DFT results

With r2SCAN with HSE06 band edges, we obtain for Zn on Si's site in chalcopyrite ZnSiAs2 in I-42d a number of unpaired electrons (q = 0) of 0.00, a number of unpaired electrons (q = -1) of 1 and a number of unpaired electrons (q = -2) of 0.00. With r2SCAN+U, we obtain for La2CuFeO6 in R-3, #148 (at T = 300 K) a phonon thermal conductivity in the a direction inside one 100 nm grain of 2.4 W m-1 K-1, a lattice thermal conductivity κL of an individual 100 nm crystallite along the b axis of 2.4 W m-1 K-1 and a lattice thermal conductivity κL of an individual 100 nm crystallite along the c axis of 2.8 W m-1 K-1. Calculations on Pd_{Ge} in Cu2GeS3 in Cm, #8 (1 out of 5) with HISS yield an electronic DOS in a window of about ±0.4 eV centered on the Fermi energy of 0.103 states/eV per atom. Calculations on positive charge carriers (holes) in tetragonal SiS2 in I-42d, #122 with HSE06 with spin–orbit coupling yield an absolute Seebeck coefficient S(T = 900 K) at doping level N = 1e+18 cm⁻³ of 816 μV K⁻¹, an absolute Seebeck coefficient S(T = 900 K) at doping level N = 1e+19 cm⁻³ of 618 μV K⁻¹, an absolute Seebeck coefficient S(T = 900 K) at doping level N = 1e+20 cm⁻³ of 421 μV K⁻¹ and an absolute Seebeck coefficient S(T = 900 K) at doping level N = 1e+21 cm⁻³ of 231 μV K⁻¹. With DFT (r2SCAN), we obtain for LaNi2 in C2/m, #12 an ωp of 2.73 eV, a Fermi-surface rms average of vF of 2.55 ×10⁵ m/s, an interconnect figure of merit ρλ of 18.7 ×10⁻¹⁶ Ω m², a minimum plasma frequency of 2.20 eV, a max. plasma freq. of 3.29 eV and a ρ0λ along the best axis of 13.1 ×10⁻¹⁶ Ω m². Calculations on SrAuF6 in P-1 with DFT (r2SCAN) yield a hull distance of 26 meV/atom, a cohesive energy of 3.59 eV atom⁻¹, a crystallographic density Dx of 6.24 g/cm3 and a ΔHf (incl. SOC) of -2.299 eV atom⁻¹. With r2SCAN+rVV10, we obtain for TlAt5 in Cm, #8 a principal EFG component Vzz at the Tl site of 6.52 ×10²¹ V/m² and a η of the EFG at Tl of 0.48. With DFT (r2SCAN), we obtain for BiMgMnO6 in P-1, #2 a B0 of 129 GPa. With r2SCAN+rVV10, we obtain for UNCl in C2/m, #12 a magnetization M of 0.7 μB per atom. With vdW-DF3-opt1, we obtain for the (11-20) surface of YPt2Ge in P63/mmc (10.8 Å film) (remark: doubtful: it includes the strain energy of another functional's geometry) a surface formation energy of 1.5 J m-2. With r2SCAN+rVV10, we obtain for Tl2RaBr8 in C2/m, #12 a hole eff. mass (b direction) of 0.59 m₀, a hole eff. mass (13° from c) of 5.0 m₀ and an effective mass of holes at 13° to the bc-plane normal of 9.5 m₀. With r2SCAN+rVV10, we obtain for C9H9N3O6RbS2V in P-1, #2 an elastic constant C24 of -4.5 GPa, an elastic constant C25 of -1.6 GPa, an elastic constant C26 of 3.5 GPa, an elastic constant C34 of -6.3 GPa, an elastic constant C35 of 1.8 GPa and an elastic constant C36 of 1.4 GPa. Calculations on Sc2MnRu5B2 in P4/mbm, #127 with r2SCAN with spin–orbit coupling yield a net spin magnetization of 0.18 T. With DFT (r2SCAN), we obtain for Ba2Ag(PO4)2 in C2/m, #12 an elastic constant C11 of 105 GPa, an elastic constant C12 of 49.0 GPa, an elastic constant C13 of 38.7 GPa, an elastic constant C22 of 127 GPa, an elastic constant C23 of 27.7 GPa and an elastic constant C33 of 102 GPa. Calculations on holes in NaAlH4 in I41/a with r2SCAN with spin–orbit coupling yield a peak relaxation-time-normalized power factor at 300 K of 27 ×10¹⁰ W/(m K² s), a peak relaxation-time-normalized power factor at 600 K of 46 ×10¹⁰ W/(m K² s) and a peak relaxation-time-normalized power factor at 900 K of 56 ×10¹⁰ W/(m K² s). With r2SCAN with spin–orbit coupling, we obtain for CB electrons in C2H9NO6P2 in P-1, #2 an absolute Seebeck coefficient S(T = 900 K) at doping level N = 1e+18 cm⁻³ of -599 μV K⁻¹, an absolute Seebeck coefficient S(T = 900 K) at doping level N = 1e+19 cm⁻³ of -401 μV K⁻¹, an absolute Seebeck coefficient S(T = 900 K) at doping level N = 1e+20 cm⁻³ of -209 μV K⁻¹ and an absolute Seebeck coefficient S(T = 900 K) at doping level N = 1e+21 cm⁻³ of -64 μV K⁻¹. Calculations on Sr2LaAl2Sb4 in C2/m, #12 with r2SCAN+rVV10 yield a B0 of 40 GPa. Calculations on CaCuC2 in Amm2, #38 with MACE-MPA-0 (machine-learned potential) yield a lowest q = 0 optical phonon frequency ν_opt (minus sign if imaginary) of 173.9 cm⁻¹. With DFT (r2SCAN), we obtain for Ti2Pd6Cu in Fmmm, #69 a DOS at the Fermi level of 0.51 per eV per atom. Calculations on V_{In} in amorphous O60In40 (mean over sites, Fermi level at the valence band's top, against tetragonal In) with DFT (r2SCAN) (remark: the same calculation in HSE06 failed its lab check; a learned potential made the glass) yield an E_form for charge state -1 of 7.09 eV, an E_form for charge state -2 of 8.32 eV and an E_form for charge state -3 of 9.10 eV. With r2SCAN with HSE06 band edges, we obtain for O_{i} in Bi2Si3O9 in P63/m, #176 (at the chemical potential limit most favorable to the defect) (remark: further charges may be stable) a defect formation energy E^f for a mid-gap Fermi level of 2.54 eV. Calculations on Nb2AuB2 in Cmmm, #65 with DFT (r2SCAN) yield a spectral reflectance R(λ) at 450 nm of 45 %, a spectral reflectance R(λ) at 550 nm of 48 %, a spectral reflectance R(λ) at 633 nm of 51 % and a spectral reflectance R(λ) at 650 nm of 51 %. Calculations on a (1 0 0) slab of HfZr2N in Cmc21, #36 (thickness t = 4.8 Å) with r2SCAN+SOC (remark: doubtful: it includes the strain energy of another functional's geometry) yield a surface formation energy of 2.1 J m-2. With CHGNet 0.3.0 (machine-learned potential), we obtain for Co2HfSi2 in I4/mmm, #139 a lowest q = 0 optical phonon frequency ν_opt (minus sign if imaginary) of 46.10 cm⁻¹.